First-principles data

With DFT (r2SCAN), we obtain for hexagonal CaPd2Ga3 (No. 191) an electrons per atom (filled shells, Pd 4d) of 9.3, a band centre from the Fermi level (filled shells, Pd 4d) of -3.77 eV, an electrons per atom (filled shells, Ga 4s) of 1.1, a band centre from the Fermi level (filled shells, Ga 4s) of -7.08 eV, an electrons per atom (filled shells, Ga 4p) of 2.3 and a band centre from the Fermi level (filled shells, Ga 4p) of -3.46 eV.
With r2SCAN+rVV10, we obtain for monoclinic Bi3S4Cl (No. 12) an electrons per atom (filled shells, Bi 6s) of 2.0, a band centre from the valence band top (filled shells, Bi 6s) of -10.22 eV, an electrons per atom (filled shells, Bi 6p) of 2.1, an electrons per atom (filled shells, S 3p) of 4.6, a band centre from the valence band top (filled shells, S 3p) of -2.60 eV and an electrons per atom (filled shells, Cl 3p) of 5.6.
Calculations on orthorhombic Ba2BN2H (No. 62) with DFT (r2SCAN) yield an electrons per atom (filled shells, Ba 5p) of 6.0, a band centre from the valence band top (filled shells, Ba 5p) of -11.76 eV, an electrons per atom (filled shells, B 2p) of 1.6, a band centre from the valence band top (filled shells, B 2p) of -2.67 eV, an electrons per atom (filled shells, N 2p) of 4.5 and a band centre from the valence band top (filled shells, N 2p) of -1.90 eV.
Calculations on trigonal CsRbPtF6 (No. 163) with DFT (r2SCAN) yield an electrons per atom (filled shells, F 2p) of 5.6 and a band centre from the valence band top (filled shells, F 2p) of -3.20 eV.
With DFT (r2SCAN), we obtain for orthorhombic TaFeGe (No. 62) an electrons per atom (filled shells, Ge 4p) of 3.2 and a band centre from the Fermi level (filled shells, Ge 4p) of -4.40 eV.
With DFT (r2SCAN), we obtain for Ni2PdCu6 (P-6m2) an electrons per atom (filled shells, Ni 3d) of 8.9, a band centre from the Fermi level (filled shells, Ni 3d) of -1.65 eV, an electrons per atom (filled shells, Pd 4d) of 9.3, a band centre from the Fermi level (filled shells, Pd 4d) of -3.28 eV, an electrons per atom (filled shells, Cu 3d) of 9.8 and a band centre from the Fermi level (filled shells, Cu 3d) of -2.82 eV.
With r2SCAN+rVV10, we obtain for orthorhombic C3H9Cl3GaSb (No. 62) an electrons per atom (filled shells, Ga 4s) of 0.9, a band centre from the valence band top (filled shells, Ga 4s) of -6.88 eV, an electrons per atom (filled shells, Ga 4p) of 1.6, an electrons per atom (filled shells, Sb 5s) of 1.3, a band centre from the valence band top (filled shells, Sb 5s) of -8.24 eV and an electrons per atom (filled shells, Sb 5p) of 2.6.
With DFT (r2SCAN), we obtain for half-Heusler NiZnSb an electrons per atom (filled shells, Ni 3d) of 9.0, a band centre from the Fermi level (filled shells, Ni 3d) of -2.10 eV, an electrons per atom (filled shells, Zn 3d) of 10, a band centre from the Fermi level (filled shells, Zn 3d) of -7.51 eV, an electrons per atom (filled shells, Sb 5s) of 1.7 and a band centre from the Fermi level (filled shells, Sb 5s) of -10.02 eV.
With r2SCAN+rVV10, we obtain for monoclinic C8H18Cu2I2N2 (No. 14) an electrons per atom (filled shells, N 2p) of 3.2, a band centre from the valence band top (filled shells, N 2p) of -6.07 eV, an electrons per atom (filled shells, H 1s) of 0.7, a band centre from the valence band top (filled shells, H 1s) of -6.25 eV, an electrons per atom (filled shells, Cu 3d) of 9.8 and a band centre from the valence band top (filled shells, Cu 3d) of -1.52 eV.
With r2SCAN+rVV10, we obtain for triclinic AgTa2F12 (No. 2) an electrons per atom (filled shells, Ag 4d) of 9.2, a band centre from the valence band top (filled shells, Ag 4d) of -1.95 eV, an electrons per atom (filled shells, Ta 5d) of 2.0, a band centre from the valence band top (filled shells, Ta 5d) of -4.27 eV, an electrons per atom (filled shells, F 2p) of 5.5 and a band centre from the valence band top (filled shells, F 2p) of -2.90 eV.
Calculations on ZrRhGa5 (P4/mmm) with DFT (r2SCAN) yield an electrons per atom (filled shells, Ga 4p) of 2.0 and a band centre from the Fermi level (filled shells, Ga 4p) of -4.19 eV.
Calculations on Ti4NbNi4P4 (I4/m) with DFT (r2SCAN) yield an electrons per atom (filled shells, Ti 3d) of 3.0, a band centre from the Fermi level (filled shells, Ti 3d) of -2.24 eV, an electrons per atom (filled shells, Nb 4d) of 4.5, a band centre from the Fermi level (filled shells, Nb 4d) of -2.30 eV, an electrons per atom (filled shells, Ni 3d) of 8.9 and a band centre from the Fermi level (filled shells, Ni 3d) of -2.39 eV.
With DFT (r2SCAN), we obtain for monoclinic Mg4NiIn (No. 15) an electrons per atom (filled shells, Ni 3d) of 9.1, a band centre from the Fermi level (filled shells, Ni 3d) of -1.64 eV, an electrons per atom (filled shells, In 5s) of 1.7, a band centre from the Fermi level (filled shells, In 5s) of -5.71 eV, an electrons per atom (filled shells, In 5p) of 3.6 and a band centre from the Fermi level (filled shells, In 5p) of -2.38 eV.
Calculations on NbS2 (Cmcm) with r2SCAN+rVV10 yield an electrons per atom (filled shells, Nb 4d) of 4.0, an electrons per atom (filled shells, S 3p) of 4.4 and a band centre from the valence band top (filled shells, S 3p) of -3.03 eV.
With DFT (r2SCAN), we obtain for tetragonal VW8 (No. 139) an electrons per atom (filled shells, V 3d) of 3.9, a band centre from the Fermi level (filled shells, V 3d) of -1.96 eV, an electrons per atom (filled shells, W 5d) of 4.9 and a band centre from the Fermi level (filled shells, W 5d) of -3.04 eV.
With r2SCAN+rVV10, we obtain for tetragonal CPO2NF2 (No. 82) an electrons per atom (filled shells, C 2p) of 1.7, a band centre from the valence band top (filled shells, C 2p) of -4.78 eV, an electrons per atom (filled shells, P 3p) of 1.2, a band centre from the valence band top (filled shells, P 3p) of -5.89 eV, an electrons per atom (filled shells, O 2p) of 4.7 and a band centre from the valence band top (filled shells, O 2p) of -2.53 eV.
Calculations on rhombohedral Y8CO4N3 (No. 166) with DFT (r2SCAN) yield an electrons per atom (filled shells, Y 4d) of 1.6, a band centre from the Fermi level (filled shells, Y 4d) of -3.92 eV, an electrons per atom (filled shells, C 2p) of 3.3, a band centre from the Fermi level (filled shells, C 2p) of -2.48 eV, an electrons per atom (filled shells, O 2p) of 4.9 and a band centre from the Fermi level (filled shells, O 2p) of -6.12 eV.
Calculations on monoclinic Ga2SnI8 (No. 12) with r2SCAN+rVV10 yield an electrons per atom (filled shells, Ga 4s) of 1.1, a band centre from the valence band top (filled shells, Ga 4s) of -7.27 eV, an electrons per atom (filled shells, Ga 4p) of 1.8, an electrons per atom (filled shells, Sn 5s) of 2.0, a band centre from the valence band top (filled shells, Sn 5s) of -5.27 eV and an electrons per atom (filled shells, Sn 5p) of 1.7.
Calculations on La12Co6Cu (Im-3) with DFT (r2SCAN) yield an electrons per atom (filled shells, Cu 3d) of 9.8 and a band centre from the Fermi level (filled shells, Cu 3d) of -2.38 eV.
With r2SCAN+rVV10, we obtain for orthorhombic K2HgHCl5 (No. 36) an electrons per atom (filled shells, K 3p) of 6.0, a band centre from the valence band top (filled shells, K 3p) of -11.58 eV, an electrons per atom (filled shells, Hg 5d) of 9.9, a band centre from the valence band top (filled shells, Hg 5d) of -5.01 eV, an electrons per atom (filled shells, H 1s) of 0.5 and a band centre from the valence band top (filled shells, H 1s) of -5.57 eV.
Calculations on tetragonal Mg5IrAu (No. 123) with DFT (r2SCAN) yield an electrons per atom (filled shells, Ir 5d) of 8.9, a band centre from the Fermi level (filled shells, Ir 5d) of -2.27 eV, an electrons per atom (filled shells, Au 5d) of 9.8 and a band centre from the Fermi level (filled shells, Au 5d) of -5.07 eV.
With r2SCAN+U, we obtain for rhombohedral BaPuO2 (No. 166) an electrons per atom (filled shells, O 2p) of 4.9 and a band centre from the Fermi level (filled shells, O 2p) of -5.13 eV.
Calculations on Sm3NpN4 (P2/c) with DFT (r2SCAN) yield an electrons per atom (filled shells, Sm 5d) of 1.6, a band centre from the Fermi level (filled shells, Sm 5d) of -2.98 eV, an electrons per atom (filled shells, Np 6d) of 1.8, a band centre from the Fermi level (filled shells, Np 6d) of -3.45 eV, an electrons per atom (filled shells, Np 5f) of 3.8 and a band centre from the Fermi level (filled shells, Np 5f) of -1.41 eV.
Calculations on trigonal MgSn4As5 (No. 156) with r2SCAN+rVV10 yield an electrons per atom (filled shells, Sn 5s) of 1.5, a band centre from the Fermi level (filled shells, Sn 5s) of -7.41 eV, an electrons per atom (filled shells, Sn 5p) of 2.2, an electrons per atom (filled shells, As 4s) of 1.7, a band centre from the Fermi level (filled shells, As 4s) of -10.88 eV and an electrons per atom (filled shells, As 4p) of 3.8.
With DFT (r2SCAN), we obtain for ScHfAg (Cmcm) an electrons per atom (filled shells, Sc 3d) of 1.8, a band centre from the Fermi level (filled shells, Sc 3d) of -1.46 eV, an electrons per atom (filled shells, Hf 5d) of 3.2, a band centre from the Fermi level (filled shells, Hf 5d) of -1.46 eV, an electrons per atom (filled shells, Ag 4d) of 9.7 and a band centre from the Fermi level (filled shells, Ag 4d) of -5.28 eV.
Calculations on orthorhombic TiTa5Mn6 (No. 65) with DFT (r2SCAN) yield an electrons per atom (filled shells, Ti 3d) of 2.9, a band centre from the Fermi level (filled shells, Ti 3d) of -1.81 eV, an electrons per atom (filled shells, Ta 5d) of 4.0, a band centre from the Fermi level (filled shells, Ta 5d) of -2.54 eV, an electrons per atom (filled shells, Mn 3d) of 6.0 and a band centre from the Fermi level (filled shells, Mn 3d) of -1.57 eV.
Calculations on tetragonal YbPdP (No. 109) with DFT (r2SCAN) yield an electrons per atom (filled shells, Yb 5d) of 1.8, an electrons per atom (filled shells, Yb 4f) of 13.7, a band centre from the Fermi level (filled shells, Yb 4f) of -0.59 eV, an electrons per atom (filled shells, Pd 4d) of 9.2, a band centre from the Fermi level (filled shells, Pd 4d) of -3.84 eV and an electrons per atom (filled shells, P 3p) of 3.7.
Calculations on SrCa2BN3 (P4/mmm) with DFT (r2SCAN) yield an electrons per atom (filled shells, B 2p) of 1.6, a band centre from the valence band top (filled shells, B 2p) of -5.22 eV, an electrons per atom (filled shells, N 2p) of 4.6 and a band centre from the valence band top (filled shells, N 2p) of -3.20 eV.
Calculations on rhombohedral Zr4NbNi5Sn5 (No. 160) with DFT (r2SCAN) yield an electrons per atom (filled shells, Sn 5s) of 1.3, a band centre from the Fermi level (filled shells, Sn 5s) of -8.57 eV, an electrons per atom (filled shells, Sn 5p) of 3.1 and a band centre from the Fermi level (filled shells, Sn 5p) of -3.39 eV.
Calculations on triclinic C9H16B9NO (No. 2) with r2SCAN+rVV10 yield an electrons per atom (filled shells, C 2p) of 2.8, a band centre from the valence band top (filled shells, C 2p) of -4.68 eV, an electrons per atom (filled shells, H 1s) of 0.8, a band centre from the valence band top (filled shells, H 1s) of -4.58 eV, an electrons per atom (filled shells, B 2p) of 2.1 and a band centre from the valence band top (filled shells, B 2p) of -3.57 eV.
Calculations on tetragonal Ba2MgAu3Ge4 (No. 115) with DFT (r2SCAN) yield an electrons per atom (filled shells, Ba 5p) of 6.0, a band centre from the Fermi level (filled shells, Ba 5p) of -13.38 eV, an electrons per atom (filled shells, Au 5d) of 9.6, a band centre from the Fermi level (filled shells, Au 5d) of -4.89 eV, an electrons per atom (filled shells, Ge 4s) of 1.7 and a band centre from the Fermi level (filled shells, Ge 4s) of -8.17 eV.
Calculations on monoclinic CsPTeSe3 (No. 12) with r2SCAN+rVV10 yield an electrons per atom (filled shells, Cs 5p) of 6.0, a band centre from the valence band top (filled shells, Cs 5p) of -8.09 eV, an electrons per atom (filled shells, P 3p) of 3.0, an electrons per atom (filled shells, Te 5s) of 1.9, a band centre from the valence band top (filled shells, Te 5s) of -11.06 eV and an electrons per atom (filled shells, Te 5p) of 4.0.